DFT results

formula	symmetry	case	functional	50% thermal conductivity accumulation frequency at 100 nm grain size [1/cm]	90% thermal conductivity accumulation frequency at 100 nm grain size [1/cm]
ZrPO4F	C2/c	at a temperature of 600 K	r²SCAN	69	340
calcium ruthenium oxide (Ca3RuO6)	P21/c	at a temperature of 600 K	r²SCAN	75	302
Sm3SbO3	C2/m	at a temperature of 300 K	r²SCAN	60	155
sodium neodymium ruthenium oxide (NaNd2RuO6)	P21/c	at a temperature of 300 K	r²SCAN	61	221
La2FeSbO7	Imma	at 600 K	r2SCAN+U	72	334
Bi2PdO4	P4/ncc	at 300 K	r²SCAN	44	164
silver gallium chromium selenide (AgGaCr4Se8)	F-43m	at a temperature of 300 K	r²SCAN	50	126
copper magnesium iron oxide (Cu3MgFe2O8)	R-3m	at a temperature of 300 K	r2SCAN+U	105	237
calcium hafnium tin oxide (Ca2HfSnO6)	P21/c	at a temperature of 600 K	r²SCAN	79	298
Zn2Al3CrO8	R-3m	at 600 K	r2SCAN+U	123	329
silver magnesium tin sulfide (Ag2MgSnS4)	P-42m	at a temperature of 300 K	r²SCAN	60	165
Lu2GeO5	C2/c	at a temperature of 600 K	r²SCAN	50	311